We ran DFT-LDA on MgZnO2 (Cm) and found that its unit cell volume is 183.3 Å³ and its number of formula units Z is 4.
We ran DFT (PBEsol) on YIr2Al3 (P6/mmm) and found that its unit cell volume (Z = 1) is 101.1 Å³.
When Ge1 Si2 (I4̄m2) is calculated with PET-OMAD-S (machine-learned potential), the unit cell volume (12 atoms) is 249.5 Å³ and the volume per atom is 20.79 Å³.
We ran r2SCAN meta-GGA on Al2 Ba3 Sn4 (C2/m) and found that its unit cell volume is 585.0 Å³, its number of formula units Z is 2 and its volume per atom is 32.50 Å³.
When Mg2La2Pd (I4/mmm) is calculated with DFT (PBEsol), the unit cell volume is 263.0 Å³ and the number of formula units Z is 2.
When BiCu3O2(SeO3)2Cl (Pmmn) is calculated with r²SCAN+U+rVV10, the unit cell volume is 437.1 Å³ and the number of atoms in the cell is 30.
When Hf1 O6 Si1 Sn1 (P2) is calculated with DFT-LDA, the unit cell volume (Z = 1) is 176.6 Å³.
We ran r²SCAN+rVV10 on Mo1 Nb1 Se8 Ta2 (Pmm2) and found that its unit cell volume is 264.5 Å³, its number of atoms in the cell is 12 and its volume per atom is 22.04 Å³.
We ran r2SCAN meta-GGA on Hf1 Pd7 Sb16 Sm8 (I4̄m2) and found that its unit cell volume is 1567 Å³, its number of atoms in the cell is 64 and its volume per atom is 24.48 Å³.
We ran WC on cesium hexabromotantalate(V) (R3̄) and found that its unit cell volume (hexagonal axes, Z = 3) is 818.3 Å³.
When Br1 I1 Pt1 (P1̄) is calculated with r²SCAN+rVV10, the unit cell volume (6 atoms) is 184.4 Å³.
We ran PET-OMat-S (machine-learned potential) on InGa4AsSb4 (R3m) and found that its unit cell volume (hexagonal axes, 30 atoms) is 902.6 Å³.
When Ac1 Pt1 Sn1 (P6̄2m) is calculated with r2SCAN meta-GGA, the unit cell volume (9 atoms) is 231.8 Å³ and the volume per atom is 25.76 Å³.
When CuCdVO4 (Cmcm) is calculated with r2SCAN meta-GGA, the unit cell volume (Z = 4) is 349.3 Å³.
When Cu2 Rb2 Se4 Zr1 (C222) is calculated with r²SCAN+rVV10, the unit cell volume is 473.8 Å³, the number of formula units Z is 2 and the volume per atom is 26.32 Å³.
When Cu1 Na1 Sb2 Sr4 Te2 (Pmmn) is calculated with r²SCAN+rVV10, the unit cell volume is 639.0 Å³, the number of formula units Z is 2 and the volume per atom is 31.95 Å³.
When Ag2 Cd1 Ge1 S1 Se3 (Cm) is calculated with HSE06+D3, the unit cell volume is 392.0 Å³ and the number of atoms in the cell is 16.
We ran r2SCAN meta-GGA on Pt8 Ta1 V2 (C2/m) and found that its unit cell volume (Z = 2) is 331.5 Å³.
When C1 Cr1 Te1 (Pmn2₁) is calculated with DFT (PBE), the unit cell volume is 92.45 Å³ and the number of formula units Z is 2.
When Rb2NaAu3Bi2 (R3m) is calculated with r²SCAN+rVV10, the unit cell volume (hexagonal axes, Z = 3) is 725.0 Å³.
When SrCa12Zn6 (Im-3) is calculated with r2SCAN meta-GGA, the unit cell volume (38 atoms) is 1280 Å³.
We ran r2SCAN meta-GGA on Hf2IrGe2 (C2/m) and found that its unit cell volume (Z = 4) is 353.0 Å³.
When Ca2 N2 O11 Ti6 (Cm) is calculated with r2SCAN meta-GGA, the unit cell volume is 515.8 Å³ and the number of atoms in the cell is 42.
We ran r2SCAN meta-GGA on rock-salt HfC (Fm-3m) and found that its unit cell volume is 100.5 Å³ and its number of formula units Z is 4.
When LiRhTe2 (P-3m1) is calculated with PET-MAD-S 1.6 (machine-learned potential), the unit cell volume (Z = 1) is 86.42 Å³.
When CoAg3Sn4 (P-3m1) is calculated with r2SCAN meta-GGA, the unit cell volume (8 atoms) is 169.8 Å³.
When Ag1 Au2 In1 (P4/mmm) is calculated with DFT (PBEsol), the unit cell volume is 71.55 Å³ and the number of atoms in the cell is 4.
We ran PET-MAD-S 1.6 (machine-learned potential) on Cd1 I4 Rb2 (I4/mmm) and found that its unit cell volume (14 atoms) is 642.2 Å³ and its volume per atom is 45.87 Å³.
When Li2 Rb2 Se4 U1 (C2/m) is calculated with r²SCAN+rVV10, the unit cell volume (Z = 2) is 491.2 Å³.
We ran r2SCAN meta-GGA on Er1 Ga2 Pt5 (I4/mmm) and found that its unit cell volume is 252.3 Å³, its number of formula units Z is 2 and its volume per atom is 15.77 Å³.
We ran SevenNet-0 (machine-learned potential) on Cd1 Cs2 K2 P2 (R3̄m) and found that its unit cell volume (hexagonal axes, 21 atoms) is 891.9 Å³.
When Mo4 V5 (I4/mmm) is calculated with DFT (PBEsol), the unit cell volume (Z = 2) is 250.5 Å³.